## EuFSbZn [P4/nmm]
HSE12 results
remark: other calculations of this phase find no net moment
total spin moment: 7.0 μB/formula unit